DFT results

Sn3TiSSe7 in P3m1, trigonal
functional: r2SCAN+D3(BJ)
cell volume (Z = 1): 298.2 Å³

Sn2CdPbTe4 in Pmmm, orthorhombic
functional: GGA-PBEsol
unit cell volume: 244.8 Å³
number of atoms in the cell: 8
volume per atom: 30.59 Å³

BeCd3Se4 in I-42m
functional: vdW-DF3-opt1
conventional cell volume: 401.0 Å³
number of atoms in the cell: 16
volume per atom: 25.06 Å³

Mn2Cl5 in C2/c, monoclinic
functional: r²SCAN
unit cell volume (Z = 4): 660.5 Å³
volume per atom: 23.59 Å³

Ag2CdGeTe3Se in Cm
functional: GGA-PBEsol
unit-cell volume: 475.6 Å³
number of atoms in the cell: 16

RuCaO4 in I4_1/amd, tetragonal
functional: r²SCAN
unit cell volume (24 atoms): 353.5 Å³

Ta2Te in P4/nmm, tetragonal
functional: r²SCAN
unit cell volume: 133.2 Å³
number of formula units Z: 2

Mo3W4 in R-3m, rhombohedral
functional: r²SCAN
conventional cell volume (hexagonal axes): 331.7 Å³
number of formula units Z: 3
volume per atom: 15.79 Å³